When EuSi2 on ZnSe(001) is calculated with r2SCAN with HSE06 band edges (remark: this method failed a lab check: a barrier's change between two contacts on one III–V crystal; this method failed a lab check: a barrier's change between two nitrides or other such compounds on Si or Ge), the electron barrier is 0.39 eV and the hole barrier is 1.90 eV.

When silicon diselenide (010) contacted by tantalum arsenide (101), fit 2 is calculated with r2SCAN+rVV10 with HSE06 band edges (remark: this method failed a lab check: a barrier's change between two metals on one substrate), the electron barrier is 0.697 eV and the hole barrier is 1.96 eV.

We ran r2SCAN with HSE06 band edges on Ti3Rh5 on Ga2AsSb(001) (remark: this method failed its lab check) and found that its electron barrier is 0.10 eV and its hole barrier is 0.31 eV.

When Cu on SiO2 is measured, the Schottky barrier for electrons is 3.8 eV (metal Fermi level to SiO2 conduction band edge, MOS structure). We ran r2SCAN+rVV10 with HSE06 band edges on the copper(111)/α-cristobalite-structured silica(001) interface and found that its electron barrier is 3.47 eV.

When IGZO(11$\bar{2}$0) contacted by copper germanium telluride (010) is calculated with r2SCAN+rVV10 with HSE06 band edges (remark: this method failed a lab check: a barrier's change between two metals on one substrate), the electron barrier is 0.387 eV and the hole barrier is 2.60 eV.

We ran r2SCAN with HSE06 band edges on the Er$_{3}$Si$_{5}$/silicon(111) metal-semiconductor junction, with segregated Ti (remark: this method failed its lab check; 4f levels left out) and found that its electron barrier is 0.16 eV and its hole barrier is 0.96 eV.

We ran r2SCAN+rVV10 with HSE06 band edges on CaGa$_{4}$O$_{7}$(110) contacted by gold(111) (remark: this method failed a lab check: a barrier's change between two metals on one substrate) and found that its electron barrier is 2.02 eV and its hole barrier is 2.47 eV.

When AlInAs$_{2}$(100) [zincblende (110)] contacted by Ta$_{3}$B$_{2}$(100) is calculated with r2SCAN+rVV10 with HSE06 band edges (remark: this method failed a lab check: a barrier's change between two metals on one substrate), the electron barrier is 0.39 eV and the hole barrier is 1.01 eV.